Computed values

Formula  Space group  Method  Result
Ca₂MgAl₃Si₃P  Pm, No. 6  r2SCAN meta-GGA  magnetization M 0.00 μB per atom
Na₂S·5H₂O  Cmcm, No. 63  r2SCAN+rVV10  Na a-axis RMS displacement at 298 K 0.143 Å; rms displacement u_rms of Na along [010] at T = 298 K 0.147 Å; 298 K rms displacement ⟨u_c²⟩^(1/2) of sodium atoms 0.145 Å; O a-axis RMS displacement at 298 K 0.151 Å; rms displacement u_rms of O along [010] at T = 298 K 0.166 Å; 298 K rms displacement ⟨u_c²⟩^(1/2) of oxygen atoms 0.143 Å
Ti₃Nb₃Pt₂  R32, No. 155  r2SCAN meta-GGA  computed E_gap 0.00 eV
V₂MoGe  P4₂/mmc, No. 131  r2SCAN meta-GGA  elastic constant C11 411 GPa; elastic constant C12 118 GPa; elastic constant C13 122 GPa; elastic constant C33 414 GPa; elastic constant C44 98.5 GPa; elastic constant C66 103 GPa